Calculated properties

With r²SCAN, we obtain for V3CrIr4 (P4/mmm) (remark: the magnetic order is undecided) a total magnetic moment per formula unit of 0.00 μB.